Simulation summary

Y3Mg3Ir2Cu [P-62m] was studied in r²SCAN, where its mean Bader basin volume (Y) equals 16.3 Å³, its mean Bader basin volume (Mg) equals 7.5 Å³, its mean Bader basin volume (Ir) equals 38.2 Å³ and its mean Bader basin volume (Cu) equals 37.6 Å³.
trigonal V2AlBa2F11 [No. 145] was studied in r2SCAN+U, where its mean Bader basin volume (Ba) equals 23.8 Å³, its mean Bader basin volume (Al) equals 3.0 Å³, its mean Bader basin volume (V) equals 10.6 Å³ and its mean Bader basin volume (F) equals 13.7 Å³.